Simulation summary

compound	symmetry	functional	remark	net moment per formula unit [μB]
hexagonal NaS₂Y	P6₃mc	HSE06 hybrid DFT	-	0.00
LiCa6Cu5BiP5	P-62m	r²SCANh	-	0.00
ScRuSn2	Cmce	r2SCAN meta-GGA	-	0.00
hexagonal CoCuIn	P6₃/mmc	PW91	another spin order may be lower	1.07
rhombohedral Ag₆CaSn₂	R-3m	r²SCAN+rVV10	-	0.00
tetragonal BeCo₄Mn₂Si	P4/mmm	r2SCAN meta-GGA	-	8.21
tetragonal FeNiPd	I4mm	r²SCAN+rVV10	-	4.09
cubic CrN₂Ti	Fd-3m	DFT-LDA	another spin order may be lower	1.80